- K3Ru2OBr10 (I4/mmm, No. 139): PBEsol conventional cell volume 928.0 Å³, number of formula units Z 2, volume per atom 29.00 Å³
- BaCuNiP4 (I-4m2, No. 119): PBEsol conventional cell volume 248.3 Å³, number of atoms in the cell 14
- Mg4Ta2Se9 (P-3c1, No. 165): PBEsol conventional cell volume (30 atoms) 683.0 Å³
- Cd3ZnS2Te2 (Pmm2, No. 25): Stillinger-Weber (force field) conventional cell volume 221.8 Å³, number of atoms in the cell 8
- VO2 (Pnma): MACE-MPA-0 (machine-learned potential) (remark: doubtful: it relaxed to a cell whose proportions differ from the given one's by over 8%) conventional cell volume (Z = 4) 199.4 Å³, volume per atom 16.62 Å³
- CaMgPb (Pnma, No. 62): r2SCAN conventional cell volume (12 atoms) 333.0 Å³
- SiSn (P3m1, No. 156): r2SCAN conventional cell volume 217.1 Å³, number of formula units Z 4
- BaSrLuBiO6 (F-43m, No. 216): PBEsol conventional cell volume (40 atoms) 602.6 Å³, volume per atom 15.07 Å³